Mg4RhIrSi2 in P-6m2 | r2SCAN | Fermi-level DOS including spin-orbit effects 0.19 per eV per atom | atomisation energy per atom including spin-orbit effects 4.08 eV/atom
Ag6Cu6Sb4SeS12 in I-43m | r2SCAN | local magnetic moment on Cu 0.17 μB | local magnetic moment on S 0.05 μB
Ti4ZnN2 in P63/mmc, double counting: following, bands: r2scan, kelvin: 600, wavelength: 5000 | r2SCAN+DMFT at 600 K with no U on the anions | band gap in the paramagnetic state (DMFT optics) 0.0 eV | R(5000 nm) from DMFT 83 % | DMFT-calculated linear absorption coefficient for 5000 nm light 24.9 per μm | DMFT optical conductivity integrated up to 0.5 eV, normalized to the band-structure value 98 % | α_sol (flat surface, DMFT) 44.3 % | daylight transmittance of a 10 nm film of the metal from dynamical mean-field theory 28 %
Sr4Zr4O11 in P1 | r2SCAN | spontaneous electric polarisation (Ps) 4.9 μC/cm² | upper bound on the polarization switching barrier 37.0 meV per atom | upper bound to the double-well depth of the polar distortion 37.0 meV per atom | ideal polarisation reversal field (upper limit) 124 MV/cm | energy difference ΔE (non-polar reference minus polar structure) 37.0 meV per atom
Tl5Ir3O14 in R-3m | r2SCAN | computed electronic band gap 0.0 eV
Au5CdAl2 in Immm | r2SCAN | spectral reflectance R(λ) at 450 nm 63 % | spectral reflectance R(λ) at 550 nm 68 % | spectral reflectance R(λ) at 633 nm 78 % | spectral reflectance R(λ) at 650 nm 79 %
Ta3Zn electrode on zirconia | r2SCAN with HSE06 band edges (remark: a learned potential made the glass; doubtful) | ΦBp 3.912 eV
NaZr2AsTe2 in R-3m | r2SCAN+rVV10 (remark: metallic, and in good metals electrons carry most of the heat) | electronic contribution to the thermal conductivity (WF law, PBEsol with SOC, 300 K) 8.9 W/mK | Pugh's ductility index (B/G) 1.73 | longitudinal elastic wave velocity (vl) 4.21 km/s | vt 2.41 km/s | Debye sound velocity vD 2.67 km/s | T_Debye 272 K | minimum lattice thermal conductivity 0.59 W/mK
rhombohedral Al4C3, Ni_Al defect, Wyckoff 6c, x = 0, y = 0, z = 0.29, in the chemical potential limit that most favors the defect | r2SCAN with HSE06 band edges | defect formation energy of the 0 charge state for EF at the valence band edge 3.50 eV | defect formation energy of the -1 charge state for EF at the valence band edge 4.18 eV | defect formation energy of the -2 charge state for EF at the valence band edge 5.63 eV | defect formation energy of the -3 charge state for EF at the valence band edge 7.77 eV
ZnV2Se4 in C2/m | PBEsol+DMFT | largest long-lived d-shell local moment in the paramagnetic state 0.899 μB | largest instantaneous d-shell moment m_inst 2.037 μB | effective mass enhancement 1.991
Ca5Al6O14 in Cmc21 | r2SCAN | elastic constant C11 204 GPa | elastic constant C12 74.6 GPa | elastic constant C13 68.2 GPa | elastic constant C22 209 GPa | elastic constant C23 58.9 GPa | elastic constant C33 198 GPa
KFe2S3 in Cmcm | r2SCAN | bulk modulus B 21 GPa